Computed values

ZnV3O8 in P21/m by DFT-HSE06 -> sizes of the largest moments within atomic spheres (V) 0.68 μB
Ta12Mn12C5 in Imm2 by DFT-r2SCAN -> energy of formation -0.31 eV per atom
rhombohedral lithium nitrate (LiNO3) in R-3c, #167 by DFT-r2SCAN -> bulk over shear modulus 1.49, longitudinal sound speed 6.02 km/s, transverse sound speed 3.58 km/s, mean sound speed 3.97 km/s, Debye temperature 559 K, minimum lattice thermal conductivity 1.6 W/(m K)
orthorhombic MgCd2O3 in Cmcm, #63 by DFT-HSE06 -> volume 13.9 Å³ per atom
triclinic MgRu2O8 in P1, #1 by r²SCAN+rVV10 -> energy above hull 245 meV/atom, cohesive energy 4.51 eV/atom, density 3.29 g/cm³
cubic CoIrCuSi in F-43m, #216 by DFT-r2SCAN -> states at Fermi level with spin-orbit coupling 0.28 per eV per atom, cohesive energy with spin-orbit coupling 5.16 eV/atom
orthorhombic Cu3Sb2 in Ibam, #72 by DFT-r2SCAN -> colour CIELAB (L*) 82, colour CIELAB (a*) 6, colour CIELAB (b*) 6, colour CIELAB (C*) 9
2H-vanadium diselenide, neutral selenium self-interstitial (Se(i)), V-rich limit, 24-atom supercell by r²SCAN+D3(BJ) -> defect formation energy 4.27 eV
NaTaO3/KTaO3 interface, strained to NaTaO3 (001) by a dielectric-dependent hybrid with spin–orbit coupling (remark: this method failed a lab check: barrier for electrons) -> electron barrier from the first layer into the second -0.503 eV
tetragonal TaPd in P4/nmm, #129 by DFT-r2SCAN -> density of states within about 0.2 eV of the Fermi level 0.502 states/eV per atom, mean Fermi velocity 4.784 10⁵ m/s, Drude plasma energy (mean over directions) 4.940 eV, Drude plasma energy (in the basal plane) 5.448 eV, Drude plasma energy (along c) 3.724 eV, resistivity times mean free path, ρλ (mean over directions) 12.11 10⁻¹⁶ Ω m²
trigonal SrYIrO6 in P-31c, #163 by DFT-r2SCAN -> net moment 0.22 μB per atom
BiInSe3 in R3m by DFT-r2SCAN -> mean electronic permittivity 12.00, mean static permittivity 38.3, mean polar phonon 19 meV, mean phonon 14 meV
geikielite (MgTiO3) in R-3 by r²SCAN, quasi-harmonic to first order -> mean linear thermal expansion at 300 K by r2SCAN 8.1 10⁻⁶/K, mean linear thermal expansion from 300 to 1000 K by r2SCAN 9.9 10⁻⁶/K, mean Grüneisen parameter at 300 K by r2SCAN 1.42, thermal pressure coefficient at 300 K by r2SCAN 4.17 MPa/K [measured: linear thermal expansion coefficient 9.2 10⁻⁶/K (313 to 673 K, commercial dielectric ceramic grade)]
Ho3CuSiS7 in P63, (10-10) surface, ending in S over S and Ho, from the bulk band edges by DFT-r2SCAN (remark: 4f levels left out) -> surface ionization energy 5.86 eV
monoclinic Rb2KTl3F6 in C2/m, #12 by DFT-r2SCAN -> field gradient Vzz (Rb) -1.44 ×10²¹ V/m², field gradient's asymmetry (Rb) 0.82, quadrupole coupling size (Rb) 4.66 MHz, highest NQR line (Rb) 2.57 MHz, field gradient Vzz (K) -1.56 ×10²¹ V/m², field gradient's asymmetry (K) 0.34
orthorhombic DyNiAl2 in Cmcm, #63 by DFT-r2SCAN -> states at the Fermi level 0.39 per eV per atom
MoSn2 in P6222 by DFT-r2SCAN -> bulk modulus 126 GPa
monoclinic La5Pt in Cm, #8 by DFT-r2SCAN -> resistivity times mean free path along worst axis 57.4 ×10⁻¹⁶ Ω m², spin polarisation of current -4 %
a-LaAlO3, lead replacing aluminum (PbAl), avg. over sites by DFT-HSE06 (remark: this method missed its lab check; a learned potential made the glass) -> vertical level above valence band (charge +1 to 0) 3.95 eV, vertical level below conduction band (charge +1 to 0) 1.32 eV, vertical level above valence band (charge 0 to +1) 0.74 eV, vertical level below conduction band (charge 0 to +1) 4.53 eV, vertical level above valence band (charge 0 to -1) 3.36 eV, vertical level below conduction band (charge 0 to -1) 1.91 eV
Ta6W in C2/m, +1.5% biaxial strain in the (010) plane by DFT-PBEsol -> density of states within about 0.2 eV of the Fermi level 1.147 states/eV per atom, energy relative to the unstrained cell 6.432 meV/atom, mean in-plane stress, positive in tension 3.798 GPa
rhombohedral ordered HgS0.2Se0.6Te0.2 in R3m, #160 by B1WC -> calculated band gap 0.00 eV
hexagonal IrGe2 in P6/mmm, #191 by DFT-HSE06 -> lowest optical phonon at the zone centre (negative if imaginary) -110.3 cm⁻¹
orthorhombic Mo2Ru3Ag2Rh in Amm2, #38, cell parameters taken from Mo2Ru3Ir2Rh by DFT-r2SCAN -> mean distance to the nearest neighbour 2.634 Å, mean distance from the Ag site to its 12 nearest neighbours 2.721 Å
monoclinic ordered Sr0.5Ca0.5CuH3 in C2/c, #15 by DFT-r2SCAN -> mean Bader charge (Sr) 1.52 e, mean Bader charge (Ca) 1.48 e, mean Bader charge (Cu) 0.18 e, mean Bader charge (H) -0.56 e